{"compound": "Pt₃Al₅Si (platinum aluminum silicide)", "space_group": "C2/c", "method": "r²SCAN", "intraband plasma frequency [eV]": 5.72, "root-mean-square Fermi velocity [×10⁵ m/s]": 7.87, "resistivity–mean free path product (ρλ) [×10⁻¹⁶ Ω m²]": 12.8, "lowest Drude plasma frequency [eV]": 5.53, "largest principal plasma frequency [eV]": 5.90, "resistivity scaling figure of merit ρλ for the best axis [×10⁻¹⁶ Ω m²]": 12.2}
{"compound": "Ni₆Pt₅Ga intermetallic", "space_group": "Immm", "method": "r²SCAN", "intraband plasma frequency [eV]": 4.52, "root-mean-square Fermi velocity [×10⁵ m/s]": 3.09, "resistivity–mean free path product (ρλ) [×10⁻¹⁶ Ω m²]": 10.4, "lowest Drude plasma frequency [eV]": 4.40, "largest principal plasma frequency [eV]": 4.62, "resistivity scaling figure of merit ρλ for the best axis [×10⁻¹⁶ Ω m²]": 9.28}
{"compound": "LaNiP (lanthanum nickel phosphide)", "space_group": "P6₃/mmc", "method": "r²SCAN", "intraband plasma frequency [eV]": 2.89, "root-mean-square Fermi velocity [×10⁵ m/s]": 4.02, "resistivity–mean free path product (ρλ) [×10⁻¹⁶ Ω m²]": 24.2, "lowest Drude plasma frequency [eV]": 2.20, "largest principal plasma frequency [eV]": 3.17, "resistivity scaling figure of merit ρλ for the best axis [×10⁻¹⁶ Ω m²]": 20.0}
{"compound": "Hf3Ti3NiSb2", "space_group": "P-62m", "method": "r²SCAN", "intraband plasma frequency [eV]": 1.98, "root-mean-square Fermi velocity [×10⁵ m/s]": 2.55, "resistivity–mean free path product (ρλ) [×10⁻¹⁶ Ω m²]": 34.7, "lowest Drude plasma frequency [eV]": 0.73, "largest principal plasma frequency [eV]": 3.28, "resistivity scaling figure of merit ρλ for the best axis [×10⁻¹⁶ Ω m²]": 13.3}
{"compound": "Ba₃In₂Al₃ intermetallic", "space_group": "P6₃/mmc", "method": "r²SCAN", "intraband plasma frequency [eV]": 2.34, "root-mean-square Fermi velocity [×10⁵ m/s]": 3.75, "resistivity–mean free path product (ρλ) [×10⁻¹⁶ Ω m²]": 37.0, "lowest Drude plasma frequency [eV]": 2.17, "largest principal plasma frequency [eV]": 2.65, "resistivity scaling figure of merit ρλ for the best axis [×10⁻¹⁶ Ω m²]": 29.0}
{"compound": "full-Heusler ScPd₂Sn", "method": "r²SCAN", "intraband plasma frequency [eV]": 4.54, "root-mean-square Fermi velocity [×10⁵ m/s]": 5.67, "resistivity–mean free path product (ρλ) [×10⁻¹⁶ Ω m²]": 13.9}
{"compound": "TiGeTe₃", "space_group": "Pnma", "method": "r2SCAN+rVV10", "intraband plasma frequency [eV]": 0.31, "root-mean-square Fermi velocity [×10⁵ m/s]": 1.57, "resistivity–mean free path product (ρλ) [×10⁻¹⁶ Ω m²]": 931, "lowest Drude plasma frequency [eV]": 0.17, "largest principal plasma frequency [eV]": 0.46, "resistivity scaling figure of merit ρλ for the best axis [×10⁻¹⁶ Ω m²]": 495}
{"compound": "Ag₂ZrAl intermetallic", "space_group": "Fm-3m", "method": "r²SCAN", "intraband plasma frequency [eV]": 5.06, "root-mean-square Fermi velocity [×10⁵ m/s]": 7.25, "resistivity–mean free path product (ρλ) [×10⁻¹⁶ Ω m²]": 13.9}
{"compound": "NbVCu2Ge4", "space_group": "P4mm", "method": "r²SCAN", "intraband plasma frequency [eV]": 1.37, "root-mean-square Fermi velocity [×10⁵ m/s]": 2.18, "resistivity–mean free path product (ρλ) [×10⁻¹⁶ Ω m²]": 65.3, "lowest Drude plasma frequency [eV]": 1.25, "largest principal plasma frequency [eV]": 1.43, "resistivity scaling figure of merit ρλ for the best axis [×10⁻¹⁶ Ω m²]": 59.5}
{"compound": "SrCaPtAu", "space_group": "Amm2", "method": "r²SCAN", "intraband plasma frequency [eV]": 4.12, "root-mean-square Fermi velocity [×10⁵ m/s]": 6.63, "resistivity–mean free path product (ρλ) [×10⁻¹⁶ Ω m²]": 20.7, "lowest Drude plasma frequency [eV]": 3.31, "largest principal plasma frequency [eV]": 4.78, "resistivity scaling figure of merit ρλ for the best axis [×10⁻¹⁶ Ω m²]": 16.4}
{"compound": "Pr₂MgGe₂ (praseodymium magnesium germanide)", "space_group": "P4/mbm", "method": "r²SCAN", "intraband plasma frequency [eV]": 2.47, "root-mean-square Fermi velocity [×10⁵ m/s]": 4.11, "resistivity–mean free path product (ρλ) [×10⁻¹⁶ Ω m²]": 34.7, "lowest Drude plasma frequency [eV]": 2.24, "largest principal plasma frequency [eV]": 2.88, "resistivity scaling figure of merit ρλ for the best axis [×10⁻¹⁶ Ω m²]": 26.6}
{"compound": "BiPdTe (bismuth palladium telluride)", "space_group": "Pmn2₁", "method": "r2SCAN+rVV10", "intraband plasma frequency [eV]": 4.36, "root-mean-square Fermi velocity [×10⁵ m/s]": 6.06, "resistivity–mean free path product (ρλ) [×10⁻¹⁶ Ω m²]": 16.9, "lowest Drude plasma frequency [eV]": 4.13, "largest principal plasma frequency [eV]": 4.77, "resistivity scaling figure of merit ρλ for the best axis [×10⁻¹⁶ Ω m²]": 14.3}
{"compound": "AmTiSi₃O₉", "space_group": "P-6c2", "method": "r2SCAN+U", "intraband plasma frequency [eV]": 0.35, "root-mean-square Fermi velocity [×10⁵ m/s]": 0.45, "resistivity–mean free path product (ρλ) [×10⁻¹⁶ Ω m²]": 205, "lowest Drude plasma frequency [eV]": 0.24, "largest principal plasma frequency [eV]": 0.51, "resistivity scaling figure of merit ρλ for the best axis [×10⁻¹⁶ Ω m²]": 97.6}
{"compound": "CaPt₂Sn₄ intermetallic", "space_group": "Pnma", "method": "r²SCAN", "intraband plasma frequency [eV]": 3.30, "root-mean-square Fermi velocity [×10⁵ m/s]": 4.61, "resistivity–mean free path product (ρλ) [×10⁻¹⁶ Ω m²]": 23.6, "lowest Drude plasma frequency [eV]": 2.81, "largest principal plasma frequency [eV]": 3.88, "resistivity scaling figure of merit ρλ for the best axis [×10⁻¹⁶ Ω m²]": 17.9}
{"compound": "Y₃C₂Sb", "space_group": "P6₃/mmc", "method": "r²SCAN", "intraband plasma frequency [eV]": 4.11, "root-mean-square Fermi velocity [×10⁵ m/s]": 4.91, "resistivity–mean free path product (ρλ) [×10⁻¹⁶ Ω m²]": 20.9, "lowest Drude plasma frequency [eV]": 0.94, "largest principal plasma frequency [eV]": 4.99, "resistivity scaling figure of merit ρλ for the best axis [×10⁻¹⁶ Ω m²]": 14.9}
{"compound": "Rb₃Cu₈Se₆ (rubidium copper selenide)", "space_group": "C2/m", "method": "r²SCAN", "intraband plasma frequency [eV]": 1.48, "root-mean-square Fermi velocity [×10⁵ m/s]": 2.34, "resistivity–mean free path product (ρλ) [×10⁻¹⁶ Ω m²]": 55.1, "lowest Drude plasma frequency [eV]": 0.45, "largest principal plasma frequency [eV]": 2.14, "resistivity scaling figure of merit ρλ for the best axis [×10⁻¹⁶ Ω m²]": 28.9}